At the r2SCAN+rVV10 level, MnPt2 [Immm] (remark: not the ground state) shows a unit cell volume of 89.17 Å³, a number of formula units Z of 2 and a volume per atom of 14.86 Å³.
At the PBEsol level, NiCu3 [C2/m] shows a unit cell volume of 88.38 Å³ and a number of atoms in the cell of 8.
According to PBEsol, ZrNbC2 [R-3m] has a unit cell volume (hexagonal axes, 12 atoms) of 141.0 Å³.
At the HSE06 level, AlPTe2Se2 [P1] shows a unit cell volume of 185.1 Å³ and a number of atoms in the cell of 6.
At the r2SCANh level, alpha-potassium hydrogen fluoride [I4/mcm] shows a unit cell volume (Z = 4) of 211.0 Å³.
According to PET-OMAD-S (machine-learned potential), TiNbGe4 [F222] has a unit cell volume of 376.6 Å³ and a number of atoms in the cell of 24.
According to r2SCAN+U, RbCr2F6 [P212121] has a unit cell volume of 616.3 Å³ and a number of formula units Z of 4.
At the PBEsol level, Au2Cl3 [R-3c] shows a unit cell volume (hexagonal axes) of 681.6 Å³ and a number of formula units Z of 6.
According to PET-OMAD-S (machine-learned potential), Pd5AuIn2 [I4/mmm] has a unit cell volume (Z = 2) of 254.8 Å³.
According to PET-MAD-S 1.6 (machine-learned potential), Cd3PbS3Se [P3m1] has a unit cell volume of 227.4 Å³, a number of formula units Z of 1 and a volume per atom of 28.43 Å³.
According to vdW-DF2, Sc2HfTe4 [Cmmm] has a unit cell volume of 436.6 Å³ and a number of atoms in the cell of 14.
According to PET-OMAD-S (machine-learned potential), AlIn3O6 [R3] has a unit cell volume (hexagonal axes) of 347.1 Å³ and a number of formula units Z of 3.
According to MS2, D019 YAl3 [P63/mmc] has a unit cell volume of 155.4 Å³ and a number of formula units Z of 2.
At the PBE level, CsCuS [Cmcm] shows a unit cell volume (Z = 4) of 466.7 Å³ and a volume per atom of 38.89 Å³.
At the r2SCAN level, Y2Nb3Si4 [P21/c] shows a unit cell volume (Z = 2) of 324.5 Å³ and a volume per atom of 18.03 Å³.
At the r2SCAN level, Sr2CeAu6Ge6 [Fmmm] shows a unit cell volume of 1262 Å³, a number of formula units Z of 4 and a volume per atom of 21.03 Å³.
At the PET-OMat-S (machine-learned potential) level, Sn5C3Ge2 [Imm2] shows a unit cell volume of 418.2 Å³ and a number of formula units Z of 2.
According to r2SCAN, Mg4Mn3RuAl4 [Immm] (remark: doubtful) has a unit cell volume of 464.8 Å³ and a number of formula units Z of 2.
According to r2SCAN+rVV10, MnGa4 [Im-3m] (remark: not the ground state) has a unit cell volume (Z = 2) of 168.9 Å³ and a volume per atom of 16.89 Å³.
At the r2SCAN+SOC level, Cu3BiS4 [I-42m] shows a unit cell volume of 323.2 Å³ and a number of atoms in the cell of 16.
According to r2SCAN, Ac2C3 [I-43d] has a unit cell volume (40 atoms) of 776.4 Å³ and a volume per atom of 19.41 Å³.
According to PBEsol, L12 CrPd3 [Pm-3m] (remark: not the ground state) has a unit cell volume (4 atoms) of 56.36 Å³.
According to PBEsol, Li2AuSb [F-43m] has a unit cell volume of 275.6 Å³ and a number of formula units Z of 4.
At the r2SCAN+rVV10 level, FeTaO4 (iron orthotantalate) [I41md] shows a unit cell volume (Z = 4) of 264.0 Å³.
At the r2SCAN level, Th4O4Se3S [I4mm] shows a unit cell volume (Z = 2) of 453.5 Å³.
According to r2SCAN, Na8GaAl4HSi6BO26F [P1] has a unit cell volume of 641.3 Å³, a number of atoms in the cell of 48 and a volume per atom of 13.36 Å³.
At the PBEsol level, RbAlPBr [Cc] shows a unit cell volume of 498.8 Å³ and a number of atoms in the cell of 16.
According to PBE, SrCaCu2Bi4 [P4mm] has a unit cell volume of 219.8 Å³ and a number of formula units Z of 1.
At the r2SCAN level, Na2Zn3 [R-3m] shows a unit cell volume (hexagonal axes, Z = 9) of 936.9 Å³ and a volume per atom of 20.82 Å³.
According to r2SCAN, Y4Hf5N10 [C2/m] has a unit cell volume of 514.9 Å³, a number of formula units Z of 2 and a volume per atom of 13.55 Å³.
According to r2SCAN, HfMoGe [P-62m] has a unit cell volume of 154.1 Å³ and a number of formula units Z of 3.
At the r2SCAN level, EuPdSn2 [Cmcm] shows a unit cell volume (Z = 4) of 386.7 Å³.